First-principles data

With r2SCAN+rVV10 with HSE06 band edges, we obtain for a LaRu<sub>2</sub>(110) (Fd-3m) contact on HgF<sub>2</sub>(110) (Fm-3m) (remark: this method failed a lab check: a barrier's change between two metals on one substrate) an E<sub>c</sub> − E<sub>F</sub> at the interface of -0.30 eV and an E<sub>F</sub> − E<sub>v</sub> at the interface of 2.79 eV.
With r2SCAN+rVV10 with HSE06 band edges, we obtain for a Cu(100) (Fm-3m) contact on TiO<sub>2</sub>(112) (I4<sub>1</sub>/amd) (remark: this method failed a lab check: a barrier's change between two metals on one substrate) an E<sub>c</sub> − E<sub>F</sub> at the interface of 0.219 eV and an E<sub>F</sub> − E<sub>v</sub> at the interface of 3.37 eV.
Calculations on the 4H-SiC(000-1)–Ta<sub>2</sub>Co interface with r2SCAN with HSE06 band edges (remark: this method failed its lab check) yield an E<sub>c</sub> − E<sub>F</sub> at the interface of 1.33 eV and an E<sub>F</sub> − E<sub>v</sub> at the interface of 1.81 eV.
Calculations on a VNi<sub>3</sub>(101) (I4/mmm) contact on B<sub>6</sub>As(10-11) (R-3m) with r2SCAN+rVV10 with HSE06 band edges (remark: this method failed a lab check: a barrier's change between two metals on one substrate) yield an E<sub>c</sub> − E<sub>F</sub> at the interface of 1.57 eV and an E<sub>F</sub> − E<sub>v</sub> at the interface of 1.82 eV.
Calculations on Fd-3m LaMg2(111) on R3m MoS2(0001) with r2SCAN+rVV10 with HSE06 band edges (remark: this method failed a lab check: a barrier's change between two metals on one substrate) yield an E<sub>c</sub> − E<sub>F</sub> at the interface of 0.46 eV and an E<sub>F</sub> − E<sub>v</sub> at the interface of 0.95 eV.
With r2SCAN+rVV10 with HSE06 band edges, we obtain for a Sn(100)/ZnF<sub>2</sub>(100) (rutile type) stack an E<sub>c</sub> − E<sub>F</sub> at the interface of 0.35 eV.
With r2SCAN+rVV10 with HSE06 band edges, we obtain for a ZrN(100) (Fm-3m) contact on Gd<sub>2</sub>Ti<sub>2</sub>O<sub>7</sub>(100) (Fd-3m) (remark: this method failed a lab check: a barrier's change between two metals on one substrate; 4f levels left out) an E<sub>c</sub> − E<sub>F</sub> at the interface of 0.415 eV and an E<sub>F</sub> − E<sub>v</sub> at the interface of 4.08 eV.
With r2SCAN with HSE06 band edges, we obtain for RuO2 on 6H-SiC(000-1) (remark: this method failed its lab check) an E<sub>c</sub> − E<sub>F</sub> at the interface of 1.90 eV and an E<sub>F</sub> − E<sub>v</sub> at the interface of 1.01 eV.
With r2SCAN+rVV10 with HSE06 band edges, we obtain for a Pt(001)/ZrO<sub>2</sub>(100) (polar orthorhombic hafnia structure) stack an E<sub>c</sub> − E<sub>F</sub> at the interface of 2.18 eV.
With r2SCAN+rVV10 with HSE06 band edges, we obtain for a Co<sub>2</sub>MnAl(110) (Fm-3m) contact on ZnSnP<sub>2</sub>(110) (I-42d) (remark: this method failed a lab check: a barrier's change between two metals on one substrate) an E<sub>c</sub> − E<sub>F</sub> at the interface of 0.71 eV and an E<sub>F</sub> − E<sub>v</sub> at the interface of 1.00 eV.
With r2SCAN+rVV10 with HSE06 band edges, we obtain for a NiGe(101) (Pnma) contact on CaF<sub>2</sub>(111) (Fm-3m) (remark: this method failed a lab check: a barrier's change between two metals on one substrate) an E<sub>c</sub> − E<sub>F</sub> at the interface of 4.02 eV and an E<sub>F</sub> − E<sub>v</sub> at the interface of 5.47 eV.
Calculations on the ZnO(0001)–BePd interface with r2SCAN with HSE06 band edges (remark: this method failed its lab check) yield an E<sub>c</sub> − E<sub>F</sub> at the interface of -0.77 eV and an E<sub>F</sub> − E<sub>v</sub> at the interface of 3.27 eV.